Calculated properties

Formula & Symmetry & Theory & Remark & Top optical phonon [cm⁻¹] \\
\hline
InZrF$_5$ & C2/c & r2SCAN meta-GGA & has imaginary modes; without LO-TO splitting & 609 \\
pyroxene-type FeGeO$_3$ & - & r²SCAN+U & without LO-TO splitting & 818 \\